HfZrN2O (I4mm), at 6 GPa / HSE06+BSE / binding energy of the lowest direct exciton: 0.335 eV / energy of the lowest bright exciton: 2.912 eV / refractive index at 589 nm with excitons: 2.497
C3H5AuClN (P2_1/m), at 0.5 GPa / G0W0+BSE / binding energy of the lowest direct exciton: 1.338 eV / energy of the lowest bright exciton: 4.651 eV / refractive index at 589 nm with excitons: 1.853
scheelite-type CaMoO4 (I41/a), +1% biaxial strain in the (001) plane / HSE06+BSE / binding energy of the lowest direct exciton: 1.396 eV / energy of the lowest bright exciton: 3.812 eV / refractive index at 589 nm with excitons: 2.102 [lab value: unstrained CaMoO4 (I41/a): refractive index 1.97]
CaF2 (calcium fluoride) (Pnma) / HSE06+BSE / binding energy of the lowest direct exciton: 1.330 eV / energy of the lowest bright exciton: 8.465 eV / refractive index at 589 nm with excitons: 1.560 [lab value: CaF2 (Fm-3m): exciton binding energy 1 eV (single crystal, from exciton peak to conduction band bottom, spectra accuracy about 0.6 eV, X-ray emission/quantum yield spectra), refractive index 1.41 (at 4000 nm)]